Simulation summary

Cd2ZnSe3 (No. 44), Se antisite on the Cd site, in the growth that favours it most
functional: r2SCAN+rVV10 with HSE06 band edges
formation energy for EF in the middle of the band gap: 1.60 eV

Ti6IrPd (No. 200)
functional: r2SCAN meta-GGA
net spin moment: 0.11 μB per atom

Cs2HgPdCl6 (I4/mmm)
functional: r2SCAN+SOC
remark: The undoped crystal's own electrons and holes change the coefficient by 10 μV/K or more up to 10¹⁸ per cm³ at 900 K, and the second set's often at heavier doping and lower temperature too. Those values hang on the gap, and on giving electrons and holes the same relaxation time. r2SCAN usually makes a gap too narrow. HSE06 gives these bands a gap of 2.15 eV
undoped electrical conductivity over relaxation time along the a axis at 600 K: 0.00016 ×10¹⁸ per Ω m s
undoped electrical conductivity over relaxation time along the a axis at 900 K: 0.011 ×10¹⁸ per Ω m s
undoped electrical conductivity over relaxation time along the c axis at 600 K: 0.00051 ×10¹⁸ per Ω m s
undoped electrical conductivity over relaxation time along the c axis at 900 K: 0.028 ×10¹⁸ per Ω m s

monoclinic Cu2GeSe3(010) with a rhombohedral BiAlO3(11-20) overlayer
functional: r2SCAN+rVV10
closest atomic contact across the interface: 1.78 Å

Hg3ZnSeTe3 (Pmm2), +2.4% biaxial strain in the (001) plane
functional: Stillinger-Weber (force field)
lowest optical-branch frequency at the BZ center (negative for an imaginary mode): 39.96 1/cm

ordered AuSe0.5S0.5 (No. 8)
functional: r2SCAN+rVV10 shifted to the HSE06 gap
calculated onset–gap separation (E_onset − E_gap): 1.05 eV
lowest photon energy with direct absorption coefficient α_dir ≥ 10 μm⁻¹: 1.78 eV
theoretical maximum power conversion efficiency of a 0.5 μm thick solar cell from direct absorption: 6.4 %

RbMg(CO3)F (No. 189)
functional: r2SCAN meta-GGA
percentage lattice strain Δa/a at 1% volume dilatation: 0.26
percent c-axis strain at 1% volumetric strain: 0.48

SrWON2 (No. 1)
functional: r2SCAN meta-GGA
electronic part of the relative permittivity (εel): 8.56
lattice contribution to the permittivity ε_latt: 39.8
real part of the refractive index: 2.93
birefringence: 0.364
below-gap reflectance: 0.241
electronic polarisability: 11.0 Å³ per formula unit

NiRhIO6 (No. 163)
functional: r2SCAN meta-GGA
E above hull: 71 meV/atom
crystal binding energy relative to isolated atoms: 3.81 eV/atom
D_calc: 6.52 g cm⁻³
DFT+SOC formation energy: -0.651 eV/atom

La2MgZnTe5 (No. 36), Mg monovacancy
functional: r2SCAN+rVV10 with HSE06 band edges
remark: further charges may be stable
ZPL position for electron capture by a center of charge 0: 1.11 eV
structural relaxation energy after a defect of charge 0 captures an electron: 1.06 eV
mean phonon energy ħω for electron capture at q = 0: 10 meV
lower bound to the Huang-Rhys S factor for electron capture at a centre in charge state 0: 104.6
classical barrier for electron capture by multiphonon emission at a center of charge 0: 0.00 eV

C4H6DyFO6 (No. 12), (0 0 1) face, top layer 2 H, then O and 2 O, from the bulk band edges
functional: HSE06 hybrid DFT
remark: 4f levels left out
surface electron affinity (EA): 1.21 eV

Ba2RuZnO6 (Fm-3m)
functional: r2SCAN meta-GGA
remark: not the ground state
length of lattice vector a: 8.068 Å
D_calc: 6.794 g cm⁻³
mean nearest-neighbour (NN) spacing: 2.131 Å
shortest O–X distance (X in the first shell): 1.928 Å
longest center-to-vertex distance in the O coordination polyhedron: 2.106 Å

CuRhF6 (No. 148), neutral interstitial H atom, 32-atom cell
functional: WC
total spin moment per cell: 7 μ_B
highest spin magnetic moment among all atomic sites: 0.801 μ_B

Ba3LaPt2O9 (No. 15), (1 0 0) face, top layer 2 O, then O
functional: r2SCAN meta-GGA
change in distance of the outermost O atoms from the slab midplane on relaxation: -0.38 Å

LiPaO3 (No. 62)
functional: r2SCAN meta-GGA
E above hull: 55 meV/atom
crystal binding energy relative to isolated atoms: 6.65 eV/atom
D_calc: 8.68 g cm⁻³
DFT+SOC formation energy: -3.378 eV/atom

Ca3Zn2Sn7 (No. 10)
functional: r2SCAN meta-GGA
interband imaginary permittivity ε″ at 0.5 eV: 109
interband imaginary permittivity ε″ at 0.75 eV: 56
interband imaginary permittivity ε″ at 1 eV: 49
interband imaginary permittivity ε″ at 1.25 eV: 36
interband imaginary permittivity ε″ at 1.5 eV: 27
interband imaginary permittivity ε″ at 2 eV: 19

ScRh3O6 (Pca21)
functional: r2SCAN meta-GGA
volume: 10.6 Å3/atom

MgNi2Al9 (No. 141)
functional: r2SCAN meta-GGA
real relative permittivity (n² − k²) at 633 nm: -19
Im(ε) at 633 nm: 35

CaNiGa4 (No. 63)
functional: r2SCAN meta-GGA
current spin polarisation (positive for majority spin): 0.00 %
smallest principal value of the plasma frequency tensor: 4.11 eV
maximum plasma frequency over all directions: 6.45 eV
ρ0λ: 14.0 10⁻¹⁶ Ω m²
best-axis ρλ product: 10.3 10⁻¹⁶ Ω m²
ρ × λ (worst-case axis): 21.3 10⁻¹⁶ Ω m²

SrZr6O2F22 (P63mc), O vacancy, site 2b at 1/3 2/3 0.35, in the growth that favours it most
functional: r2SCAN with HSE06 band edges
remark: further charges may be stable; The perfect crystal gains by a distortion that a defect or a carrier set off in another calculation, so it is probably unstable at 0 K, and these numbers are for the undistorted form
formation energy for EF in the middle of the band gap: -3.66 eV

CoAl2 (No. 70), on the lattice of CoCd2
functional: BEEF-vdW
calculated E_gap: 0.00 eV

PbBi2Te4/HfNBr vdW heterojunction
functional: r2SCAN+rVV10 with HSE06 band edges
conduction-band offset (PbBi2Te4 minus HfNBr): -0.919 eV

Hf5ZrC4N2 (No. 156), neutral C monovacancy (site 3 of 4), 48-atom cell
functional: HSEsol
density of states N(E) averaged over approximately EF ± 0.4 eV: 0.172 states/eV per atom

monoclinic Ag2CO3
functional: r2SCAN meta-GGA
E above hull: 0.0 meV/atom
crystal binding energy relative to isolated atoms: 4.50 eV/atom
D_calc: 6.10 g cm⁻³
expt.: density = 6.077 g/cm³ (monoclinic, 293 K)

Ti15Mn8Co8Ga (No. 216)
functional: r2SCAN meta-GGA
D_calc: 6.91 g cm⁻³
E_hull (compound itself excluded from the hull): 46 meV/atom
crystal binding energy relative to isolated atoms: 4.54 eV/atom
total density of states (TDOS) at EF: 0.14 per eV per atom

TaSbO5 (C2/c)
functional: r2SCAN meta-GGA
ν of the strongest IR band: 748 1/cm
intensity of the strongest IR band: 2756 km/mol
combined IR intensity of all vibrational modes: 8823 km/mol
highest polar longitudinal optical phonon frequency: 985 1/cm

delafossite CuAlO2 (No. 166), p-type conduction
functional: HSE06+SOC
thermopower S with 1e+18 carriers/cm³ at 300 K: 804 μV K⁻¹
thermopower S with 1e+19 carriers/cm³ at 300 K: 606 μV K⁻¹
thermopower S with 1e+20 carriers/cm³ at 300 K: 408 μV K⁻¹
thermopower S with 1e+21 carriers/cm³ at 300 K: 213 μV K⁻¹

TiSi2C3 (No. 8)
functional: ωB97X
calculated largest spacing between adjacent energy levels near the Fermi level: 6.856 eV
calculated energy of the lowest unoccupied state relative to the highest occupied state: 6.856 eV

AgI2 (No. 2)
functional: HSE06 hybrid DFT
calculated E_gap: 1.50 eV

Ca8PtAu2 (No. 12)
functional: r2SCAN meta-GGA
Pt 5d orbital occupancy per atom: 9.6
centre of gravity of the occupied Pt 5d states with respect to the Fermi energy: -3.41 eV
Au 5d orbital occupancy per atom: 9.9
centre of gravity of the occupied Au 5d states with respect to the Fermi energy: -4.95 eV

Na3La2NpTe6 (No. 12)
functional: r2SCAN+rVV10
hole mass 13° off the a-axis: 1.5 m0
effective mass of holes at 13° to the ab-plane normal: 4.5 m0
hole eff. mass (b direction): 27 m0

Ta2MnFe (P4/mmm)
functional: r2SCAN meta-GGA
rigidity modulus: 101 GPa
Young's modulus E: 266 GPa
Poisson's ratio (μ): 0.31
D_calc: 13.8 g cm⁻³
bulk modulus: 235 GPa
universal anisotropy: 0.18